Compound & Space group & Method & Result & experimental value \\
\hline
Na3LuCl6 & R-3 & r2SCAN+rVV10 & energy above hull (E_hull) 12 meV/atom; E_coh per atom 3.92 eV/atom; D_calc 3.00 g cm⁻³ & - \\
RbPb2F5 & Immm & r2SCAN meta-GGA & energy above hull (E_hull) 45 meV/atom; E_coh per atom 3.95 eV/atom; D_calc 6.61 g cm⁻³; formation energy with SOC -2.514 eV/atom & - \\
CrVO4-type titanium(III) phosphate & Cmcm & r2SCAN+U & energy above hull (E_hull) 0.0 meV/atom; D_calc 3.50 g cm⁻³ & - \\
NiFeGaO4 & Imma & r2SCAN+U & energy above hull (E_hull) 18 meV/atom; D_calc 5.73 g cm⁻³ & - \\
TlYBeF6 & P21/m & r2SCAN meta-GGA & energy above hull (E_hull) 0.0 meV/atom; E_coh per atom 5.32 eV/atom; D_calc 5.56 g cm⁻³; formation energy with SOC -3.605 eV/atom & - \\
MgNbIrZn & F-43m & r2SCAN meta-GGA & energy above hull (E_hull) 67 meV/atom; E_coh per atom 4.57 eV/atom; D_calc 10.17 g cm⁻³; formation energy with SOC -0.377 eV/atom & - \\
C6H4N2S2 & P21/c & r2SCAN+rVV10 & energy above hull (E_hull) 270 meV/atom; E_coh per atom 4.99 eV/atom; D_calc 1.68 g cm⁻³ & - \\
KCaPdF6 & Imma & r2SCAN meta-GGA & energy above hull (E_hull) 62 meV/atom; E_coh per atom 4.12 eV/atom; D_calc 3.54 g cm⁻³ & - \\
K2NiCl3F & Immm & r2SCAN+U & energy above hull (E_hull) 25 meV/atom; D_calc 2.78 g cm⁻³ & - \\
TiTa3O6 & R-3 & r2SCAN+U & energy above hull (E_hull) 10 meV/atom; D_calc 8.75 g cm⁻³; formation energy with SOC -2.832 eV/atom & - \\
Ba2CuAmO6 & I4/m & r2SCAN+U & energy above hull (E_hull) 0.0 meV/atom; D_calc 7.73 g cm⁻³; formation energy with SOC -2.516 eV/atom & - \\
ZrSnS3 & Pnma & r2SCAN+rVV10 & energy above hull (E_hull) 0.0 meV/atom; E_coh per atom 5.04 eV/atom; D_calc 4.24 g cm⁻³; formation energy with SOC -1.297 eV/atom & density = 4.302 g/cm³ (orthorhombic, calculated from X-ray cell) \\